Simulation summary

In experiments on AgInS2 (phase not stated), the band gap is 1.95 eV. We ran HSE06 on trigonal AgInS2 (#156) and found that its theoretical bandgap energy is 1.7 eV.

When rhombohedral MgSr5 (#155) is calculated with MS-B86bl (remark: doubtful: it includes the strain energy of another functional's geometry), the formation enthalpy is 0.1 eV per atom.

When rhombohedral CdSe4TeZn4 (#160) (under 2 GPa) is calculated with Stillinger-Weber (force field), the lowest optical-branch frequency at the BZ center (negative for an imaginary mode) is 38.00 cm^-1.

When tetragonal MgPRb (#129) (T = 600 K) is calculated with r2SCAN+rVV10, the lattice thermal conductivity κ_L is 1.9 W/m·K, the isotopically pure lattice thermal conductivity is 1.9 W/m·K, the κ_L at 100 nm grain size is 1.6 W/m·K, the lattice thermal diffusivity is 1.2 mm²/s, the volumetric heat capacity at constant volume is 1.55 MJ/(m³ K) and the anharmonic phonon line width in % of frequency (heat-capacity-weighted average) is 3.8.

When trigonal Cl6FeMnTl (#149) is calculated with r2SCAN+U+rVV10 shifted to the HSE06 gap, the theoretical absorption onset energy minus bandgap is 0.08 eV, the direct absorption onset at α = 10 μm⁻¹ is 2.95 eV, the absorption coefficient at 589 nm from direct transitions is 1.1 per μm and the ideal solar conversion efficiency of a 0.5 micron thick PV cell without phonon-assisted absorption is 19.2 %.

We ran r2SCAN's bands fitted to HSE06's (with spin-orbit coupling) on monoclinic Cd2SeTe3Zn2 (#5) and found that its HSE06 band gap of the underlying bands, including spin–orbit coupling is 1.54 eV.

We ran r2SCAN on Ta3Mo5 (P4/mmm) and found that its density of states N(E) averaged over approximately E_F ± 0.2 eV is 0.469 states/eV per atom.

We ran HSE06 on a substitutional In impurity at the Cd site (InCd) in tetragonal AgCdCuSe4Sn (#82) and found that its (0/+) defect level above the top of the valence band is 0.61 eV and its (0/+) defect level below the bottom of the conduction band is 0.00 eV.

When monoclinic AgCa2O6Ta (#11) is calculated with r2SCAN, the principal EFG component V_zz at the Ag site is -7.81 ×10²¹ V/m², the EFG asymmetry parameter η at the Ag site is 0.42, the principal EFG component V_zz at the Ta site is -30.8 ×10²¹ V/m², the EFG asymmetry parameter η at the Ta site is 0.75, the abs(C_Q) for Ta is 2359 MHz and the highest pure quadrupole resonance frequency of tantalum is 475 MHz.

We ran r2SCAN+rVV10 on cubic B6Cd4O13 (#217) and found that its formation enthalpy is -2.2 eV per atom.

We ran HSE06 with spin–orbit coupling on electron transport in monoclinic BaO2 (#15) and found that its (S²σ/τ)_max at T = 600 K subject to abs(S) ≥ 100 μV/K is 28 ×10¹⁰ W/(m K² s).

We ran r2SCAN on the hexagonal IrSb(0001) surface (#194) (outermost layer a half-occupied layer of Sb, subsurface Ir) and found that its mean in-plane tensile surface stress is 4.7 N/m.

When the (010) surface of BaIrO2 (Cmcm) (ending in Ba over 2 O) is calculated with r2SCAN, the shift of the outer Ba atoms toward the vacuum, relative to the slab midplane is -0.19 angstrom.

We ran r2SCAN+rVV10 with HSE06 band edges on a substitutional C impurity at the O site (CO) in rhombohedral Bi6O12Te (#148) (18f lattice site located at 0.04, 0.17, 0.88) (remark: further charges may be stable) and found that its 0–0 transition energy for electron capture starting from charge state -1 is 1.93 eV and its Franck–Condon shift for electron capture at charge -1 is 1.82 eV.

We ran r2SCAN with spin–orbit coupling on electron transport in monoclinic La2OS2 (#14) and found that its thermopower at 300 K for a doping level of 1e+18 cm⁻³ is -655 μV/K, its thermopower at 300 K for a doping level of 1e+19 cm⁻³ is -457 μV/K, its thermopower at 300 K for a doping level of 1e+20 cm⁻³ is -265 μV/K and its thermopower at 300 K for a doping level of 1e+21 cm⁻³ is -101 μV/K.

When orthorhombic Fe2O3 (#36) is calculated with r2SCAN+U, the maximum altermagnetic splitting ΔE_max is 0.18 eV, the average altermagnetic spin splitting is 0.027 eV and the stabilization energy of the best altermagnetic state over the best non-altermagnetic state is 4.5 meV per magnetic atom.

We ran HSEsol+SOC on rhombohedral P2ScTa (#166) and found that its density of states N(E) averaged over approximately E_F ± 0.2 eV is 0.301 states/eV per atom and its avg. Fermi velocity v_F is 6.102 10⁵ m/s.

We ran r2SCAN on hexagonal Ga6Ni3Y2 (#189) and found that its interband part of Im ε(ω) at a photon energy of 0.5 eV is 108, its interband part of Im ε(ω) at a photon energy of 0.75 eV is 100, its interband part of Im ε(ω) at a photon energy of 1 eV is 49, its interband part of Im ε(ω) at a photon energy of 1.25 eV is 29, its interband part of Im ε(ω) at a photon energy of 1.5 eV is 16 and its interband part of Im ε(ω) at a photon energy of 2 eV is 11.

We ran r2SCAN on tetragonal AuCCoSc2 (#123) and found that its abs(C_Q) for Co is 72.9 MHz, its highest pure quadrupole resonance frequency of cobalt is 15.6 MHz, its principal EFG component V_zz at the C site is -2.26 ×10²¹ V/m² and its EFG asymmetry parameter η at the C site is 0.00.

When monoclinic Ca6Cu2N (#14) is calculated with r2SCAN, the free-carrier plasma frequency is 2.49 eV, the v_F,rms is 3.82 ×10⁵ m/s, the interconnect figure of merit ρλ is 32.2 ×10⁻¹⁶ Ω m², the smallest principal plasma frequency is 2.31 eV, the largest intraband plasma frequency is 2.59 eV and the ρ_0λ along the best axis is 30.0 ×10⁻¹⁶ Ω m².

When Sc8NSe4S3 (R-3m) is calculated with r2SCAN, the principal EFG component V_zz at the N site is -0.03 ×10²¹ V/m², the principal EFG component V_zz at the S site is 1.64 ×10²¹ V/m², the EFG asymmetry parameter η at the S site is 0.76, the abs(C_Q) for S is 2.75 MHz and the highest pure quadrupole resonance frequency of sulfur is 1.50 MHz.

When monoclinic CaCeI4 (#10) is calculated with HSE06, the theoretical bandgap energy is 0.0 eV.

We ran r2SCAN+rVV10 with HSE06 band edges on a substitutional Cl impurity at the O site (ClO) in hexagonal Ge3O9Sb2 (#176) (atomic position 12i: 0.1, 0.43, 0.1) and found that its (-/+) defect level above the top of the valence band is 2.27 eV and its (-/+) defect level below the bottom of the conduction band is 2.21 eV.

When tetragonal Fe2Ni9Si (#123) is calculated with MACE-MPA-0 (machine-learned potential), the volume is 11 Å3/atom.

When interstitial Mg in PtSi64 (R-3m) is calculated with r2SCAN (remark: with the framework broken), the binding energy of an extra magnesium atom to the host lattice is -1.57 eV.

We ran r2SCAN+rVV10 on tetragonal AgGa5Se8 (#111) (T = 600 K) and found that its median speed of heat-carrying phonons along the highest-κ direction is 1.2 km s⁻¹ and its median lifetime of the phonons responsible for heat conduction along the easiest heat-flow direction is 5.2 ps.

When rhombohedral FeSc (#166) is calculated with r2SCAN, the volume is 17 Å3/atom.

When valence-band holes in orthorhombic B2C3Th2 (#58) is calculated with r2SCAN with spin–orbit coupling (remark: The undoped crystal's own electrons and holes change the coefficient by 10 μV/K or more up to 10²¹ per cm³ at 300 K, up to 10²¹ at 600 K and up to 10²¹ at 900 K, and the second set's often at heavier doping and lower temperature too. Those values, of which some even have their sign reversed, hang on the overlap, and on giving electrons and holes the same relaxation time. r2SCAN can close a real gap. HSE06 gives these bands no gap), the thermopower at 900 K for a doping level of 1e+18 cm⁻³ is -33 μV/K, the thermopower at 900 K for a doping level of 1e+19 cm⁻³ is -33 μV/K, the thermopower at 900 K for a doping level of 1e+20 cm⁻³ is -33 μV/K and the thermopower at 900 K for a doping level of 1e+21 cm⁻³ is -24 μV/K.

We ran r2SCAN on tetragonal AmLa4N5 (#79) and found that its Am 5f orbital occupancy per atom is 6.2, its occupied Am 5f band center relative to the Fermi level is -0.89 eV, its N 2p orbital occupancy per atom is 4.0 and its occupied N 2p band center relative to the Fermi level is -2.01 eV.

We ran HSE06 on BaCd2S3 (Cmc21) and found that its theoretical bandgap energy is 2.7 eV.

We ran PBEsol on a neutral Al vacancy (site 3 of 3) in Sc4Al3N7 (Cm) (42-atom cell, from the pure elements) (remark: doubtful) and found that its defect formation energy is 7.4 eV.

We ran r2SCAN on CaHf2Zn9 (R-3m) and found that its Hf 5d orbital occupancy per atom is 3.7, its occupied Hf 5d band center relative to the Fermi level is -1.78 eV, its Zn 3d orbital occupancy per atom is 10 and its occupied Zn 3d band center relative to the Fermi level is -7.53 eV.